crystal & symmetry & functional & calculated energy gap [eV] \\
\hline
tetragonal Ta3W5Ni4 & P4/mmm, No. 123 & r²SCAN & 0.00 \\